DFT results

When HfTaC2 (P4/nmm) is calculated with GGA-PBEsol, the heat of formation is -0.86 eV per atom.